Calculated properties

* rutile chromium dioxide, bands: r2scan: r2SCAN meta-GGA bandwidth W of the frontier d manifold 5.98 eV, maximum hopping amplitude t_max of the frontier d bands 0.514 eV, number of dimensions spanned by the strong hopping paths 3, spread in frontier d-orbital energies ε_d 3.19 eV